PBEsol run on In₈Bi₃P₅ (space group I4̄m2) (remark: doubtful; metallic, and in good metals electrons carry most of the heat; the lattice part leaves out scattering by electrons, so may be too high) finished: Tr(κ_L)/3 at 300 K = 3.448 W/m·K, average lattice thermal conductivity of the isotopically pure crystal at 300 K = 3.451 W/m·K
r2SCAN+rVV10 run on Rb3Mg2PuBr9 (space group P-3m1) finished: heat of formation = -1.82 eV atom⁻¹